{"compound": "AlLu2Ni9", "space_group": "Cmmm", "method": "DFT (r2SCAN)", "density [g/cm³]": 9.52, "energy above competing phases [meV/atom]": 13, "cohesive energy [eV/atom]": 4.91, "states at Fermi level [per eV per atom]": 0.71}
{"compound": "Sr3TiGeO7", "space_group": "I4mm", "method": "hybrid DFT (HSE06)", "density [g/cm³]": 5.495, "mean distance to the nearest neighbour [Å]": 2.072, "lattice constant a [Å]": 3.866, "lattice constant c [Å]": 20.03, "mean distance from the Ge site to its 6 nearest neighbours [Å]": 1.913}
{"compound": "Ba4SbSn", "space_group": "I41/amd", "method": "DFT (r2SCAN)", "density [g/cm³]": 4.53, "energy above competing phases [meV/atom]": 25, "cohesive energy [eV/atom]": 3.24, "states at Fermi level [per eV per atom]": 0.33}
{"compound": "ordered Ba1.5Sr0.5CaWO6", "space_group": "Pm", "method": "r2SCAN+rVV10", "density [g/cm³]": 6.54, "energy above competing phases [meV/atom]": 10, "cohesive energy [eV/atom]": 6.31}
{"compound": "amorphous Se-Si-Ge (34 at.% Si and 8 at.% Ge, balance Se)", "method": "r2SCAN+rVV10", "remark": "a learned potential made the glass", "density [g/cm³]": 3.523, "Young's modulus [GPa]": 21.126, "mean coordination": 2.807, "mean bond length [Å]": 2.338, "formation energy [eV/atom]": -0.303}
{"compound": "amorphous hafnium strontium lanthanum oxide (Hf0.51Sr0.34La0.15O1.585)", "method": "r2SCAN+rVV10", "remark": "a learned potential made the glass", "density [g/cm³]": 7.02}
{"compound": "Ca3O7Pd2", "space_group": "Cmc21", "method": "DFT (r2SCAN)", "density [g/cm³]": 5.07, "energy above competing phases [meV/atom]": 31, "cohesive energy [eV/atom]": 4.78}
{"compound": "amorphous Co-Fe-B (40 at.% Fe and 18 at.% B, balance Co)", "method": "DFT (r2SCAN)", "remark": "a learned potential made the glass", "density [g/cm³]": 7.893, "mean coordination": 12.345, "mean bond length [Å]": 2.455, "formation energy [eV/atom]": 0.010}
{"compound": "amorphous Co-Fe-Nb-P (30 at.% Fe, 11 at.% Nb and 11 at.% P, balance Co)", "method": "DFT (r2SCAN)", "remark": "a learned potential made the glass", "density [g/cm³]": 8.10}
{"compound": "Cu2Cd(BO3)2", "space_group": "I-42m", "method": "r2SCAN+U", "density [g/cm³]": 4.83, "energy above competing phases [meV/atom]": 64}
{"compound": "IrLa2O6Rh", "space_group": "C2/m", "method": "DFT (r2SCAN)", "density [g/cm³]": 8.93, "energy above competing phases [meV/atom]": 82, "cohesive energy [eV/atom]": 6.01}
{"compound": "Zr8C4O3", "space_group": "C2/m", "method": "DFT (r2SCAN)", "density [g/cm³]": 6.80, "energy above competing phases [meV/atom]": 50, "cohesive energy [eV/atom]": 7.35, "states at Fermi level [per eV per atom]": 0.34}
{"compound": "O47W17", "space_group": "P2/m", "method": "r2SCAN+U+rVV10", "density [g/cm³]": 7.47, "energy above competing phases [meV/atom]": -2, "states at Fermi level [per eV per atom]": 0.07}
{"compound": "Hf2BeB3", "space_group": "Pmm2", "method": "DFT (r2SCAN)", "density [g/cm³]": 10.49, "energy above competing phases [meV/atom]": 4, "cohesive energy [eV/atom]": 6.73, "states at Fermi level [per eV per atom]": 0.22}
{"compound": "Pt2SiSnSr", "space_group": "P4/nmm", "method": "DFT (r2SCAN)", "density [g/cm³]": 10.14, "mean distance to the nearest neighbour [Å]": 2.671, "lattice constant a [Å]": 4.430, "lattice constant c [Å]": 10.42, "mean distance from Sn to its 4 nearest neighbours [Å]": 2.772}
{"compound": "Ag2O11Ta4", "space_group": "C2/c", "method": "DFT (r2SCAN)", "density [g/cm³]": 8.60, "energy above competing phases [meV/atom]": 37, "cohesive energy [eV/atom]": 6.61}
{"compound": "amorphous S-Sb-In (34 at.% Sb and 14 at.% In, balance S)", "method": "r2SCAN+rVV10", "remark": "a learned potential made the glass", "density [g/cm³]": 4.646, "Young's modulus [GPa]": 31.750, "mean coordination": 3.117, "mean bond length [Å]": 2.609, "formation energy [eV/atom]": -0.295}
{"compound": "MnTe3Y", "space_group": "Cmcm", "method": "HSE06+D3", "density [g/cm³]": 6.71}
{"compound": "La2PdGa", "space_group": "Amm2", "method": "DFT (PBEsol)", "density [g/cm³]": 7.391, "mean distance to the nearest neighbour [Å]": 2.830, "lattice constant a [Å]": 4.358, "lattice constant b [Å]": 4.439, "lattice constant c [Å]": 10.55, "mean distance from the Pd site to its 2 nearest neighbours [Å]": 2.639}
{"compound": "FeNa2O7Rh3", "space_group": "P63/mmc", "method": "r2SCAN+U", "density [g/cm³]": 6.18, "energy above competing phases [meV/atom]": 28}
{"compound": "ordered CoSn0.5Ge0.5", "space_group": "P21/c", "method": "DFT (r2SCAN)", "density [g/cm³]": 8.81, "energy above competing phases [meV/atom]": 98, "cohesive energy [eV/atom]": 4.10, "states at Fermi level [per eV per atom]": 0.63}
{"compound": "Ca2LaMg4Si4Y", "space_group": "C2/m", "method": "DFT (r2SCAN)", "density [g/cm³]": 3.175, "mean distance to the nearest neighbour [Å]": 2.825, "lattice constant a [Å]": 16.77, "lattice constant b [Å]": 4.602, "lattice constant c [Å]": 7.973, "β of the conventional cell [°]": 118.3}
{"compound": "Fe4Pt3Ga", "space_group": "I4/mmm", "method": "DFT (r2SCAN)", "density [g/cm³]": 13.29, "energy above competing phases [meV/atom]": 39, "cohesive energy [eV/atom]": 5.14, "states at Fermi level [per eV per atom]": 0.47}
{"compound": "Pt3In5", "space_group": "I4/m", "method": "DFT (r2SCAN)", "density [g/cm³]": 11.59, "energy above competing phases [meV/atom]": 41, "cohesive energy [eV/atom]": 4.20, "states at Fermi level [per eV per atom]": 0.35}